Simulation summary

Zr3Ti3Ga2 in P-6m2; MACE-MPA-0 (machine-learned potential); elastic modulus C44: 58.25 GPa; Poisson's ratio (Voigt–Reuss–Hill average): 0.402